## SiPt [No. 221]
PET-OMat-S (machine-learned potential) results
volume of the unit cell (2 atoms): 29.07 Å³

## Zr2VMoGa2 [No. 115]
DFT-r2SCAN results
volume of the unit cell: 104.5 Å³
number of formula units Z: 1

## HfNi6Ge6 [No. 191]
DFT-PBEsol results
volume of the unit cell (Z = 1): 169.9 Å³

## HfTiGe4 [No. 38]
HISS+SOC results
volume of the unit cell: 199.3 Å³
number of formula units Z: 2

## Ca3Pd4Sn13 [No. 223]
DFT-r2SCAN results
volume of the unit cell (Z = 2): 956.8 Å³

## ZrAg3Si [No. 12]
DFT-r2SCAN results
volume of the unit cell: 350.6 Å³
number of atoms in the cell: 20
volume per atom: 17.53 Å³

## Na2InScF6 [Fm-3m]
PET-MAD-S 1.6 (machine-learned potential) results
volume of the unit cell (40 atoms): 721.7 Å³

## Th6Mn23-type Zr6Fe23
DFT-r2SCAN results
volume of the unit cell: 1622 Å³
number of atoms in the cell: 116

## SmRuSi [No. 129]
MACE-MPA-0 (machine-learned potential) results
volume of the unit cell (Z = 2): 121.0 Å³

## AsP [No. 160]
r2SCAN+rVV10 results
volume of the unit cell (hexagonal axes): 162.8 Å³
number of formula units Z: 3

## fcc Cu
ADP (force field) results
volume of the unit cell (4 atoms): 47.24 Å³

## CuPt-type InAlP2
DFT-PBE results
volume of the unit cell (hexagonal axes, 12 atoms): 282.0 Å³

## A15 V3Ge
PBE0 results
volume of the unit cell (8 atoms): 106.2 Å³

## CoGaGeO5 [P21/c]
r2SCAN+U results
volume of the unit cell (64 atoms): 643.2 Å³
volume per atom: 10.05 Å³

## TiMo2Si6 [C222]
DFT-r2SCAN results
volume of the unit cell: 243.1 Å³
number of atoms in the cell: 18

## AgCuAl2 [P4/mmm]
DFT-PBE results
volume of the unit cell (4 atoms): 61.17 Å³

## Zr3TaSe8 [No. 12]
rVV10 results
volume of the unit cell (Z = 2): 617.9 Å³

## TlGaPAs [No. 160]
PET-MAD-S 1.6 (machine-learned potential) results
volume of the unit cell (hexagonal axes): 303.0 Å³
number of atoms in the cell: 12

## Cu3P [No. 194]
r2SCAN+rVV10 results
volume of the unit cell (Z = 2): 98.48 Å³

## WGeSi2O8 [No. 143]
DFT-r2SCAN results
volume of the unit cell: 214.9 Å³
number of formula units Z: 1

## Ta36AgSi17C18 [No. 187]
DFT-r2SCAN results
volume of the unit cell (72 atoms): 991.4 Å³
volume per atom: 13.77 Å³

## CsNb2Cl7 [No. 13]
r2SCAN+rVV10 results
volume of the unit cell: 515.2 Å³
number of atoms in the cell: 20

## GdCu2AlCr8S16 [P-4m2]
DFT-r2SCAN results
volume of the unit cell: 511.8 Å³
number of atoms in the cell: 28
volume per atom: 18.28 Å³

## w-BAs
rSCAN results
volume of the unit cell (Z = 2): 54.70 Å³

## SiGe3 [P3m1]
DFT-r2SCAN results
volume of the unit cell: 88.08 Å³
number of formula units Z: 1

## DyTcB2 [No. 62]
DFT-r2SCAN results
volume of the unit cell: 201.0 Å³
number of formula units Z: 4

## Sn2SiGe5 [No. 8]
DFT-r2SCAN results
volume of the unit cell: 404.5 Å³
number of atoms in the cell: 16
volume per atom: 25.28 Å³

## Cs2Cd2AsBi [No. 99]
PET-OMAD-S (machine-learned potential) results
volume of the unit cell: 202.5 Å³
number of formula units Z: 1

## TcRh5 [No. 123]
DFT-r2SCAN results
volume of the unit cell (6 atoms): 82.68 Å³

## Mn6FeSnN2 [No. 225]
DFT-r2SCAN results
volume of the unit cell (40 atoms): 502.8 Å³
volume per atom: 12.57 Å³

## Zr2SO3 [No. 31]
DFT-r2SCAN results
volume of the unit cell (12 atoms): 144.9 Å³

## Sn5CdTe6 [C2/m]
DFT-PBEsol results
volume of the unit cell (Z = 2): 723.9 Å³
volume per atom: 30.16 Å³